Simulation summary

## selenium in C222<sub>1</sub>
r²SCAN+rVV10 results
elastic stiffness C44: 13.6 GPa
elastic stiffness C55: 3.1 GPa
elastic stiffness C66: 4.1 GPa

## Ca-In-Bi compound CaIn<sub>2</sub>Bi<sub>3</sub> in C2/c
r²SCAN+rVV10 results
imaginary part of the dielectric constant due to interband transitions at 0.5 eV: 144
imaginary part of the dielectric constant due to interband transitions at 0.75 eV: 106
imaginary part of the dielectric constant due to interband transitions at 1 eV: 69
imaginary part of the dielectric constant due to interband transitions at 1.25 eV: 48
imaginary part of the dielectric constant due to interband transitions at 1.5 eV: 34
imaginary part of the dielectric constant due to interband transitions at 2 eV: 21

## Y5Os2O12 in C2/m
hybrid DFT (HSE06) results
calculated E<sub>g</sub>: 1.42 eV

## Y-Ni compound YNi<sub>2</sub> in P6/mmm
DFT (r2SCAN) results
ħω_p: 3.40 eV
rms band velocity at the Fermi level: 4.83 ×10⁵ m/s
interconnect figure of merit ρλ: 22.8 ×10⁻¹⁶ Ω m²
lowest plasma frequency ω<sub>p</sub>: 3.33 eV
max. plasma freq.: 3.43 eV
ρλ product along the best axis: 21.0 ×10⁻¹⁶ Ω m²